First-principles data

Y3Zn2Al (#123) / DFT-r2SCAN / D(EF): 0.72 per eV per atom
TlMnSe2 (#166) / DFT-r2SCAN / occupied Se 4p band center relative to the Fermi level: -2.94 eV
Ti5Si4(001) (P41212) on top of CdZnTe2(100) (P-4m2) [zincblende (110)] / r2SCAN+rVV10 with HSE06 band edges (remark: this method failed a lab check: a barrier's change between two metals on one substrate) / n-type SBH: 0.55 eV / p-type SBH: 0.98 eV
CaSc2GaO (#123) / DFT-r2SCAN / ε′(633 nm): 1.4 / imaginary permittivity ε″ at 633 nm: 24
Y2Pd5Cu5 (#47) / DFT-r2SCAN / volume-normalised absorption cross-section of a small spherical particle in water over 400–700 nm: 19 μm²/μm³ / volume-normalised absorption cross-section of a small spherical particle in water over 700–1350 nm: 5.2 μm²/μm³
ZnP2S6 (#15), calculated at 600 K / DFT-r2SCAN / a-axis lattice thermal conductivity: 1.4 W/m·K / phonon thermal conductivity along b: 1.2 W/m·K / κL along c: 1.5 W/m·K
weberite-type Ag2MgGaF7, neutral silver vacancy, Ag-rich growth conditions, 4c site at fractional coordinates (0.25, 0.25, 0.25) / DFT-r2SCAN / formation energy E_f: 0.97 eV
Ni5SnAs (#123) / DFT-r2SCAN / N(EF) with SOC: 0.70 per eV per atom
Ca3LaSe4 (#65) / vdW-DF2 / N(E) within ~0.2 eV of EF: 0.308 states/eV per atom
TaNbS4 (#164), (1,1) superlattice / DFT (LDA) / E_form: -1.32 eV atom⁻¹
AlSi3/amorphous Al2O3 interface / DFT-r2SCAN (remark: a learned potential made the glass) / workfunction of the detached gate metal: 4.45 eV / unrelaxed W_sep: 2.02 J m-2
InV2O5 (#63) / DFT-r2SCAN / ρ: 5.10 g/cm^3 / E_compound − E_competing phases: 59 meV per atom / cohesive energy Ec: 5.60 eV atom⁻¹ / density of states at the Fermi level: 0.20 per eV per atom